Simulation summary

Calculations on Ca2Au3Ga (Pmm2) with PET-OMat-S (machine-learned potential) yield a unit-cell volume (Z = 1) of 137.5 Å³ and a volume per atom of 22.91 Å³.